Calculated properties

Hf<sub>4</sub>I<sub>4</sub>Sn (Ibam) by r2SCAN+rVV10 → cell volume 1109 Å³, number of atoms in the cell 36
Cs<sub>2</sub>F<sub>6</sub>RhTl (Fm-3m) by DFT (r2SCAN) → volume of the unit cell (Z = 4) 784.1 Å³, volume per atom 19.60 Å³